Computed values

crystal & symmetry & system & functional & remark & result \\
\hline
CaMgYWO$_{6}$ & Cm, monoclinic & - & PBEsol & - & lowest ω$_{opt}$(Γ) (< 0 if imaginary) 115.2 cm-1 \\
P4mm BaTiO3(100) on Pbam PbZrO3(001) & - & - & r2SCAN+rVV10 with HSE06 band edges & - & ΔE$_{v}$ (BaTiO$_{3}$ relative to PbZrO$_{3}$) -0.50 eV; ΔE$_{c}$ (BaTiO$_{3}$ relative to PbZrO$_{3}$) -0.75 eV \\
TiNb$_{2}$Zn$_{6}$ & P6/mmm, hexagonal & - & r2SCAN & - & real part of the dielectric constant at a wavelength of 633 nm 0.98; ε″(633 nm) 21 \\
Cs$_{2}$CdHgSb$_{2}$ & P$\bar{6}$m2, hexagonal & - & r2SCAN & - & lowest ω$_{opt}$(Γ) (< 0 if imaginary) 29.01 cm-1 \\
Cu$_{2}$P$_{7}$ & C2/m, monoclinic & negative charge carriers (e⁻) & r2SCAN with spin–orbit coupling & The undoped crystal's own electrons and holes change the coefficient by 10 μV/K or more up to 10¹⁹ per cm³ at 900 K, and the second set's often at heavier doping and lower temperature too. Those values hang on the gap, and on giving electrons and holes the same relaxation time. r2SCAN usually makes a gap too narrow & maximum PF/τ at room temperature 8.9 ×10¹⁰ W/(m K² s); maximum PF/τ at 600 K 20 ×10¹⁰ W/(m K² s) \\
Th$_{7}$Os$_{3}$ & P6$_{3}$mc, hexagonal & 189Os Mössbauer spectrum & r2SCAN & - & Os IS (vs. 189Ir source) -2.30 mm/s \\
film of ScPd$_{2}$Ga on Ge (100) & - & - & r2SCAN with HSE06 band edges & this method failed its lab check & φ$_{Bn}$ 0.47 eV; φ$_{Bp}$ 0.18 eV \\
Pt2ZrSe4 & P21/m & - & r2SCAN+rVV10 & - & formation energy from the elements -0.86 eV per atom \\
Cs$_{3}$KCd$_{2}$Br$_{8}$ & P$\bar{3}$m1, trigonal & - & r2SCAN+rVV10 & - & ab-plane hole mass 2.4 mₑ; hole eff. mass (c direction) 13 mₑ \\
Mg$_{2}$RhPt & P4/mmm, tetragonal & - & r2SCAN & - & nearest-neighbour Mg–Pt distance 2.69 Å; nearest-neighbour Mg–Rh distance 2.69 Å \\
ZrPd$_{7}$As$_{2}$ & I4/mmm, tetragonal & - & r2SCAN & - & formation energy from the elements -0.56 eV per atom \\
Pb$_{3}$Sn$_{2}$S$_{2}$Se$_{3}$ & R3m, rhombohedral & -0.5% equibiaxial strain in (11$\bar{2}$0) & r2SCAN+rVV10 & - & cell volume per atom 26.8 A^3/atom \\